DFT results

Q: What does DFT (PBEsol) give for La2CoSiO6 in P4/mmm (remark: another spin order may be lower)?
A: The total spin moment is 1.55 μB/formula unit.

Q: What does BLYP give for Cr2MoRh6Pt3 in C2/m (remark: another spin order may be lower)?
A: The total spin moment is 4.41 μB/formula unit.

Task: estimate the r2SCAN meta-GGA result for A15 V3Ge (remark: the magnetic order is undecided).
Answer: total spin moment 0.49 μB/formula unit

Task: estimate the r²SCAN+U result for MnPd2O4 in I41/amd.
Answer: total spin moment 3.00 μB/formula unit